Computed values

With rev-vdW-DF2, we obtain for antifluorite lithium sulphide (#225) a unit cell volume (Z = 4) of 184.7 Å³.